According to SevenNet-l3i5 (machine-learned potential), Cu2Ir2S3O3 [#8] has a volume of the unit cell (Z = 2) of 305.7 Å³.

At the SevenNet-0 (machine-learned potential) level, BaAg2S2 [I4/mmm] shows a volume of the unit cell of 232.1 Å³ and a number of formula units Z of 2.

According to PET-OMAD-S (machine-learned potential), defect chalcopyrite Ga2CdS4 [#82] has a volume of the unit cell (14 atoms) of 310.8 Å³.

At the r2SCAN+U level, Co2Sr3O6 [#167] shows a volume of the unit cell (hexagonal axes, 66 atoms) of 834.9 Å³ and a volume per atom of 12.65 Å³.

At the GGA-PBEsol level, WLiRbO4 [#159] shows a volume of the unit cell (Z = 2) of 255.0 Å³ and a volume per atom of 18.21 Å³.

At the GGA-PBEsol level, LaSc2Al3 [P4/mmm] shows a volume of the unit cell of 127.0 Å³, a number of atoms in the cell of 6 and a volume per atom of 21.17 Å³.

According to HSE06 hybrid DFT, HfBO3F [#51] has a volume of the unit cell of 161.3 Å³, a number of formula units Z of 2 and a volume per atom of 13.44 Å³.

At the rVV10 level, alpha-tetrathiafulvalene (C6H4S4) shows a volume of the unit cell (Z = 2) of 380.3 Å³.

At the HSE06 hybrid DFT level, Ti2Ta2Ru [I4/mmm] shows a volume of the unit cell (Z = 2) of 164.3 Å³.

At the r2SCAN meta-GGA level, AlGa7As8 [#216] shows a volume of the unit cell of 1457 Å³ and a number of formula units Z of 4.

According to PET-OMat-S (machine-learned potential), Au2SmLiP2 [#164] has a volume of the unit cell of 114.0 Å³ and a number of atoms in the cell of 6.

At the PBE+U level, Co3CdCs4F12 [#5] shows a volume of the unit cell (40 atoms) of 715.2 Å³ and a volume per atom of 17.88 Å³.

At the OFR2 level, InY2CaC [#123] shows a volume of the unit cell of 119.2 Å³, a number of formula units Z of 1 and a volume per atom of 23.85 Å³.

At the SevenNet-l3i5 (machine-learned potential) level, SrCa5Ir2O12 [P1] shows a volume of the unit cell of 291.1 Å³ and a number of atoms in the cell of 20.

According to r2SCAN meta-GGA, PbIn3 [#65] has a volume of the unit cell (8 atoms) of 221.1 Å³.

According to PBEsol+D3, Mg7Ga [Fm-3m] has a volume of the unit cell of 667.1 Å³, a number of formula units Z of 4 and a volume per atom of 20.85 Å³.

At the DFT-LDA level, pilsenite (Bi4Te3) [#166] shows a volume of the unit cell (hexagonal axes, Z = 3) of 699.5 Å³.

According to DFT-LDA, ZnSnAs2 [P-4m2] has a volume of the unit cell (4 atoms) of 99.56 Å³.

According to SevenNet-l3i5 (machine-learned potential), Mg2GeZnO4 [#99] has a volume of the unit cell of 98.20 Å³ and a number of formula units Z of 1.

At the HISS level, Al2NiS4 [#12] shows a volume of the unit cell of 232.6 Å³ and a number of formula units Z of 2.

According to HSE06 hybrid DFT, HgTh2N2S2 [P42/nmc] has a volume of the unit cell (14 atoms) of 288.7 Å³ and a volume per atom of 20.62 Å³.

According to mBEEF, Co2NbSi2 [I4/mmm] has a volume of the unit cell of 123.0 Å³ and a number of atoms in the cell of 10.

At the r2SCAN meta-GGA level, Ag2SrGeS4 [#121] shows a volume of the unit cell of 360.3 Å³ and a number of atoms in the cell of 16.

According to OFR2, InHf2N [#194] has a volume of the unit cell (Z = 2) of 131.3 Å³ and a volume per atom of 16.41 Å³.